Calculated properties

Mg3Si9B36C in R3m, holes
functional: r2SCAN+SOC
remark: The undoped crystal's own electrons and holes change the coefficient by 10 μV/K or more up to 10¹⁸ per cm³ at 900 K, and the second set's often at heavier doping and lower temperature too. Those values hang on the gap, and on giving electrons and holes the same relaxation time. r2SCAN usually makes a gap too narrow. HSE06 gives these bands a gap of 1.64 eV
highest power factor over relaxation time (300 K): 11 ×10¹⁰ W/(m K² s)
highest power factor over relaxation time (600 K): 20 ×10¹⁰ W/(m K² s)
highest power factor over relaxation time (900 K): 27 ×10¹⁰ W/(m K² s)

InNbO₁₂P₂S in Cc, no. 9
functional: r2SCAN
electron mass (along c): 2.7 m_e
electron mass (along b): 4.3 m_e

C₃F₄ in Pbcn, no. 60
functional: r2SCAN+rVV10
vibrational free energy (50 K): 107 meV/atom
vibrational free energy (100 K): 105 meV/atom
vibrational free energy (200 K): 94 meV/atom
vibrational free energy (298 K): 77 meV/atom
vibrational free energy (600 K): -5 meV/atom
vibrational free energy (1000 K): -162 meV/atom

MgCr2SnSe6 in R3
functional: r2SCAN
Curie temperature: 101 K
mean field temperature: 145 K
Curie Weiss temperature: 144 K
magnon bandwidth: 52 meV
spin wave stiffness: 87 meV Å²
exchange stiffness: 0.94 pJ/m